Simulation summary

We ran r2SCAN on BaIn2O4 (Pnma, #62) and found that its hole mass parallel to the c-axis is 2.9 mₑ, its mh* along b is 4.6 mₑ and its effective mass of holes in the a direction is 7.8 mₑ.
When Ta6Nb (R-3) is calculated with SevenNet-0 (machine-learned potential), the cell volume per atom is 18.3 Å³/atom.
When Ba2ZnSb2 (Cmc2_1, #36) is calculated with r2SCAN+rVV10, the calculated dE_g^dir/d ln V is -1.60 eV and the B is 33.9 GPa.
When the (110) facet of defect chalcopyrite zinc indium selenide (terminated by half a plane of ZnIn over Se, from the bulk band edges) is calculated with r2SCAN+rVV10, the E_vac − E_VBM is 5.98 eV.
When MgSc2Fe (P4/mmm, #123) ((001) in-plane biaxial strain of -1%) is calculated with LDA, the cell volume per atom is 18.3 Å³/atom.
When MnIn2Br6Cl2 (C2/m) is calculated with r2SCAN+U+rVV10, the mh* along b is 9.9 mₑ and the hole effective mass at 28° from the c axis is 16 mₑ.
When BaCeO3 (Pnma) is calculated with r2SCAN, the shear modulus of elasticity is 50.7 GPa, the Young's modulus is 133 GPa, the ν is 0.31, the D_calc is 6.30 g/cm3, the B is 120 GPa and the universal anisotropy is 0.03. Experiment gives it a density of 6.355 g/cm³ (perovskite type, X-ray cell volume).
When LiMn(PO4)2 (P-1, #2) is calculated with r2SCAN+U shifted to the HSE06 gap, the principal refractive index at 589 nm (axis inclined 36° to c) is 2.05, the 589 nm refractive index along an indicatrix axis inclined at 21° to b is 2.14 and the refractive index at 589 nm for light polarized at 45° to a is 3.30.
We ran r2SCAN with HSE06 band edges on interstitial H in Ag2BeSiS4 (I-4) (in the growth that favours it most) and found that its formation energy ΔEf with the Fermi level at the center of the bandgap is 1.99 eV.
We ran r2SCAN on ordered Hf0.5Ti0.5Ir3 (P4/mmm, #123) and found that its bare Drude plasma energy is 5.73 eV, its lowest bare plasma energy over all polarisations is 5.63 eV, its percentage of solar radiation absorbed by an opaque slab is 39 %, its fraction of daylight transmitted by a 10-nm-thick film is 13 %, its width of the energy range where the principal components of Re ε differ in sign is 0.00 eV and its mean ε2 over 800–2500 nm (interband only, no Drude term) is 33.
We ran r2SCAN on LaC2IO6 (C2/c, #15) (T/K = 300) and found that its κ-weighted median phonon speed is 3.0 km s⁻¹.
We ran r2SCAN+rVV10 on P4/mbm Nb3Si2(100) with a P4/mmm MnPt(110) overlayer and found that its work of interfacial separation is 3.67 J m-2, its smallest cross-interface atomic separation is 2.37 Å and its contact potential difference Φ(film) − Φ(substrate) is 0.26 eV.